| Crystal | Symmetry | Method | Result |
|---|---|---|---|
| orthorhombic Ac₃SbS₆ | Cmc2₁ | r2SCAN+rVV10 | ΔE_hull 40 meV/atom; E_coh per atom 5.23 eV/atom; crystallographic density D_x 5.60 g/cm3; formation energy with SOC -1.950 eV/atom |
| triclinic C₃₄H₁₈O₂₀Sr₅ | P1̄ | r2SCAN+rVV10 | ΔE_hull 165 meV/atom; E_coh per atom 5.71 eV/atom; crystallographic density D_x 2.33 g/cm3 |
| monoclinic NaTl₂USe₄ | P2/m | r2SCAN+rVV10 | ΔE_hull 17 meV/atom; E_coh per atom 3.87 eV/atom; crystallographic density D_x 7.20 g/cm3; formation energy with SOC -1.016 eV/atom |
| trigonal ZnGeTeO₆ | P312 | DFT (r2SCAN) | ΔE_hull 9 meV/atom; E_coh per atom 4.17 eV/atom; crystallographic density D_x 6.19 g/cm3; formation energy with SOC -1.425 eV/atom |